DFT results

Q: What does r2SCAN, Reuss's bound at 300 K give for zinc-blende ZnS?
A: The r2SCAN Reuss-averaged bulk modulus at 300 K is 76.2 GPa.
When it is measured, the bulk modulus is 75.2 GPa (sphalerite, isotropic polycrystal average).

Q: What does r2SCAN, Reuss's bound at 300 K give for NbPd2 (Immm)?
A: The r2SCAN Reuss-averaged bulk modulus at 300 K is 200.2 GPa.